{"compound": "RhPtP", "space_group": "Pcca", "method": "DFT (r2SCAN)", "states at Fermi level with spin-orbit coupling [per eV per atom]": 0.41, "cohesive energy with spin-orbit coupling [eV/atom]": 5.17}
{"compound": "CuMg2F6", "space_group": "P42/mnm", "method": "DFT (r2SCAN)", "remark": "without LO-TO splitting", "highest zone-center phonon frequency [cm⁻¹]": 560}
{"compound": "RbTl2MnI6", "space_group": "P1", "method": "DFT (r2SCAN)", "magnon bandwidth [meV]": 21}
{"compound": "TaMoS4", "space_group": "Pm", "method": "r2SCAN+rVV10", "elastic constant (C44) [GPa]": 14.7, "elastic constant (C55) [GPa]": 14.0, "elastic constant (C66) [GPa]": 81.1, "elastic constant (C15) [GPa]": -3.4, "elastic constant (C25) [GPa]": 2.7, "elastic constant (C35) [GPa]": 0.2}
{"compound": "Sr2CaBiN", "space_group": "P4/mmm", "method": "r2SCAN+rVV10", "shear modulus [GPa]": 44.5, "Young's modulus [GPa]": 104, "Poisson ratio": 0.17, "density [g/cm³]": 5.50, "hydrostatic bulk modulus [GPa]": 52.7, "universal anisotropy index": 0.07}
{"compound": "C4H8N10O8", "space_group": "P-1", "method": "HSEsol", "calculated band gap [eV]": 3.70}
{"compound": "Sn(SO3)2", "space_group": "P21/c", "system": "O vacancy, site 4e at 0.27 0.16 0.21", "method": "r2SCAN with HSE06 band edges", "unpaired electrons (charge +2)": 0.00, "unpaired electrons (charge +1)": 1, "unpaired electrons (charge 0)": 0.00, "unpaired electrons (charge -1)": 1, "unpaired electrons (charge -2)": 0.00}
{"compound": "bixbyite In2O3", "space_group": "Ia-3", "system": "phosphorus replacing oxygen", "method": "hybrid DFT (HSE06)", "remark": "further charges may be stable", "transition level above valence band (+3/+1) [eV]": 2.15, "transition level below conduction band (+3/+1) [eV]": 0.45, "transition level above valence band (+1/0) [eV]": 2.57, "transition level below conduction band (+1/0) [eV]": 0.03}